First-principles data

According to DFT-r2SCAN, Ca₂RhZn (space group Amm2) has a unit cell volume (Z = 2) of 192.1 Å³.
At the DFT-r2SCAN level, As2Ir2O7 (space group Fd-3m) shows a volume of the unit cell of 977.0 Å³ and a number of atoms in the cell of 88.
According to DFT-r2SCAN, NaCl-type YAs has a unit cell volume of 197.7 Å³ and a number of formula units Z of 4.
According to DFT-r2SCAN, Al₂Ga₄AsP₅ (space group P1) has a unit cell volume of 248.6 Å³, a number of formula units Z of 1 and a volume per atom of 20.71 Å³.
At the MACE-MPA-0 (machine-learned potential) level, Rh₆CuAg₇ (space group Amm2) shows a cell volume (Z = 2) of 446.4 Å³.
At the SG4 level, Ti₂Pd₃ (space group C2/m) shows a cell volume of 149.1 Å³ and a number of atoms in the cell of 10.
According to DFT-r2SCAN, HfNiRuGa (space group F4̄3m) has a volume of the unit cell (16 atoms) of 233.0 Å³ and a volume per atom of 14.56 Å³.
At the DFT-r2SCAN level, BaZn₂Al₂Ga₃ (space group Cm) shows a unit-cell volume (16 atoms) of 319.6 Å³ and a volume per atom of 19.97 Å³.
At the DFT-r2SCAN level, Ga₂O (space group P1̄) shows a unit cell volume (Z = 16) of 762.7 Å³.
At the DFT (LDA) level, Cu shows a cell volume of 43.61 Å³ and a number of atoms in the cell of 4.
At the DFT-r2SCAN level, Co2Sn3 (space group P63/mmc) shows a cell volume of 183.1 Å³ and a number of formula units Z of 2.
At the DFT-r2SCAN level, Ir₂AsPO₈ (space group Imm2) shows a volume of the unit cell of 235.7 Å³, a number of atoms in the cell of 24 and a volume per atom of 9.819 Å³.
At the DFT (LDA) level, ordered AlSb₀.₅As₀.₅ (space group Pmn2₁) shows a cell volume V of 203.7 Å³ and a number of atoms in the cell of 8.
According to r2SCAN+U, NiPtGeO₅ (space group P3̄) has a volume of the unit cell (Z = 6) of 481.4 Å³.
According to MACE-MPA-0 (machine-learned potential), In₂GaAlO₆ (space group R3) has a unit-cell volume (hexagonal axes) of 335.5 Å³ and a number of formula units Z of 3.
At the MACE-MPA-0 (machine-learned potential) level, MgSc2Rh (space group P4/mmm) shows a cell volume of 80.08 Å³ and a number of formula units Z of 1.
According to DFT-PBEsol, ScNiO3 (space group R-3c) (remark: doubtful) has a unit cell volume (hexagonal axes) of 284.2 Å³, a number of atoms in the cell of 30 and a volume per atom of 9.475 Å³.
According to DFT-r2SCAN, CaTe (space group P6₃/mmc) has a volume of the conventional unit cell (Z = 2) of 159.8 Å³.
At the DFT-r2SCAN level, Y₃Mg₃Pt₂Ag (space group P6̄2m) shows a unit cell volume of 196.4 Å³ and a number of formula units Z of 1.
At the DFT-PBEsol level, CsRbK₂PdPtTe₄ (space group P1) shows a conventional cell volume (10 atoms) of 339.0 Å³ and a volume per atom of 33.90 Å³.
At the DFT-PBEsol level, Ga₅N₂P₂Sb (space group R3m) shows a volume of the unit cell (hexagonal axes, 30 atoms) of 535.9 Å³.
According to DFT-PBE, AlVSi₂S₂ (space group P4mm) has a volume of the conventional unit cell of 89.38 Å³ and a number of atoms in the cell of 6.
According to DFT-PBEsol, Pt₃S (space group Cmcm) has a conventional cell volume (Z = 4) of 254.0 Å³.
According to r2SCAN+rVV10, K4Sc3PaTe8 (space group R-3m) has a conventional cell volume (hexagonal axes, 48 atoms) of 1584 Å³.
According to DFT-PBEsol, chalcopyrite BeSiN₂ has a volume of the conventional unit cell of 134.7 Å³ and a number of formula units Z of 4.
At the DFT-r2SCAN level, Ga₃AlNBi₃ (space group Pmm2) shows a unit cell volume of 201.2 Å³ and a number of atoms in the cell of 8.
According to PBE+U, BaNi₂PtO₆ (space group P312) has a cell volume (10 atoms) of 148.9 Å³.
At the DFT-PBEsol level, PdAuGe₂ (space group Pmn2₁) shows a unit-cell volume (8 atoms) of 138.2 Å³ and a volume per atom of 17.28 Å³.
At the Stillinger-Weber (force field) level, Cd₆S₄TeSe (space group Cm) shows a conventional cell volume (Z = 2) of 639.8 Å³.
According to DFT-r2SCAN, NaSe (space group P6̄m2) has a unit cell volume (4 atoms) of 104.0 Å³.
At the DFT-r2SCAN level, TiPtBe2 (space group Fm-3m) shows a unit cell volume of 185.6 Å³, a number of atoms in the cell of 16 and a volume per atom of 11.60 Å³.
According to HSE12s, MoRh3Al2 (space group P4/mmm) has a volume of the conventional unit cell (Z = 1) of 79.90 Å³.